Calculated properties

We ran PET-OMat-S (machine-learned potential) on Ge6Pt6Ti (space group P6/mmm) and found that its conventional cell volume (Z = 1) is 220.8 Å³ and its volume per atom is 16.98 Å³.
We ran HISS on CaCdCu4O6 (space group Pmm2) and found that its conventional cell volume (12 atoms) is 143.1 Å³ and its volume per atom is 11.93 Å³.
We ran r²SCAN on Hf2MoZn (space group P4/mmm) and found that its conventional cell volume (Z = 1) is 72.72 Å³.
We ran GGA-PBEsol on TiCoAl2 (space group R3m) and found that its conventional cell volume (hexagonal axes) is 173.7 Å³ and its number of formula units Z is 3.
We ran r²SCAN on Ca2N2Sr (space group P-3m1) and found that its conventional cell volume (Z = 1) is 92.25 Å³.
We ran PET-OMat-S (machine-learned potential) on Ge3NaPt (space group I4mm) and found that its conventional cell volume (Z = 2) is 205.0 Å³.
When Au5V3 (space group Amm2) is calculated with PET-OMat-S (machine-learned potential), the conventional cell volume is 267.8 Å³ and the number of formula units Z is 2.
We ran r²SCAN on As3DyNi4 (space group P4/mmm) and found that its conventional cell volume (8 atoms) is 118.6 Å³.
When AgC3HgKN3 (space group C2/m) is calculated with r2SCAN+rVV10, the conventional cell volume is 668.9 Å³ and the number of atoms in the cell is 36.
We ran vdW-DF-C09 on AgAl3Ti2 (space group P3m1) and found that its conventional cell volume (6 atoms) is 99.92 Å³.
We ran r²SCAN on FeO7P2 (space group P21) and found that its conventional cell volume is 245.4 Å³, its number of formula units Z is 2 and its volume per atom is 12.27 Å³.
We ran B3LYP on Ba7O32W8Y (space group C2) and found that its conventional cell volume is 1612 Å³ and its number of atoms in the cell is 96.